First-principles data

We ran r2SCAN with hybrid band edges on a-Ta0.8Hf0.2O2.4/GaN (remark: a learned potential made the glass; this method failed a lab check: barrier for electrons) and found that its conduction-band offset (insulator minus the semiconductor) is 1.30 eV. When a film of hexagonal WN(0001) on orthorhombic SrV2O6(001) is calculated with r2SCAN+rVV10 with HSE06 band edges (remark: this method failed a lab check: a barrier's change between two metals on one substrate), the n-type Schottky barrier is 0.53 eV and the p-type Schottky barrier is 3.68 eV. We ran r2SCAN+rVV10 with HSE06 band edges on Pa-3 PdAs2(100) on P4/nmm LaOF(001), fit 3 (remark: this method failed a lab check: a barrier's change between two metals on one substrate) and found that its n-type Schottky barrier is 3.74 eV and its p-type Schottky barrier is 2.66 eV. We ran r2SCAN with HSE06 band edges on PdSi on an AlGaAs2(001) substrate (remark: this method failed a lab check: a barrier's change between two contacts on one III–V crystal; this method failed a lab check: a barrier's change between two nitrides or other such compounds on Si or Ge) and found that its n-type Schottky barrier is 1.03 eV and its p-type Schottky barrier is 0.713 eV. When Au(111) on SrO(001) (rock salt structure) is calculated with r2SCAN+rVV10 with HSE06 band edges, the n-type Schottky barrier is 3.16 eV. We ran HSE06 on interfacial antimony impurity on silicon lattice sites, epitaxial CoSi2(111) on Si(111), type B (1.95×10¹⁴ cm⁻²) (remark: a lone dopant may differ; an idealized interface; the same calculation in r2SCAN failed its lab check) and found that its barrier height for electrons (ΦB,n) is 0.32 eV and its SBH for holes is 0.84 eV. When a-Zr0.6Sc0.4O1.8/InAs is calculated with r2SCAN with hybrid band edges (remark: a learned potential made the glass; this method failed its lab check), the conduction-band offset (insulator minus the semiconductor) is 3.135 eV and the valence-band offset (semiconductor minus the insulator) is 2.322 eV. We ran r2SCAN with HSE06 band edges on TiSi on an AlP(001) substrate (remark: this method failed a lab check: a barrier's change between two contacts on one III–V crystal; this method failed a lab check: a barrier's change between two nitrides or other such compounds on Si or Ge) and found that its n-type Schottky barrier is 0.50 eV and its p-type Schottky barrier is 1.75 eV.